DFT results

Compound & Space group & Functional & Interband contribution to ε2 at 3 eV & Interband contribution to ε2 at 5 eV \\
\hline
Zr₃Rh₅ & Cmmm & r²SCAN & 22 & 15 \\
HfZr₂ & Cmcm & r²SCAN & 17 & 7.8 \\
Mg₆Ga₁₂Sn & R3̄ & r²SCAN & 12 & 2.7 \\
ordered Mg₀.₅Zn₀.₅Ir & C2/m & r²SCAN & 13 & 7.3 \\